DFT results

| compound | space group | functional | remark | mixing enthalpy with respect to Cm Sn2Sb2Se5 and Cm Sn2Sb2Te5 [meV atom⁻¹] |
|---|---|---|---|---|
| Sn2Sb2Te3Se2 | Cm | MACE-MPA-0 (machine-learned potential) | doubtful: the cell and its end members may not have kept one structure | 16.98 |